First-principles data

Q: What does r2SCAN meta-GGA give for CsK$_2$LuNb$_2$O$_8$ in No. 147?
A: The in-plane strain for the best match to a 4H-SiC(0001) substrate without symmetry breaking is 0.7 %, the MCIA on 4H-SiC(0001) (mismatch ≤ 2%) is 33 Å², the misfit strain for the best simple symmetry-preserving match to 4H-SiC(0001) is 0.7 % and the misfit strain for the best simple match to 4H-SiC(0001) is 0.7 %.

Q: What does r2SCAN meta-GGA give for Sr$_2$CaZn$_6$ intermetallic in No. 191?
A: The electronic density of states at the Fermi level N(E$_F$) is 0.67 per eV per atom.